Q: What does rigid-ion Morse (force field) give for BaTiO3 (C2221) (remark: doubtful)?
A: The unit cell volume (Z = 12) is 798.7 Å³.

Task: estimate the GGA-PBE result for Cd2 Ga3 In1 O8 (R-3m).
Answer: unit cell volume (hexagonal axes) 524.1 Å³ and number of formula units Z 3

Q: What does GGA-PBEsol give for Ge3 Si10 Sn1 (R3m)?
A: The unit cell volume (hexagonal axes) is 899.6 Å³ and the number of formula units Z is 3.

Q: What does r2SCAN meta-GGA give for WMo2N3 (P-6m2)?
A: The unit cell volume (Z = 2) is 120.6 Å³ and the volume per atom is 10.05 Å³.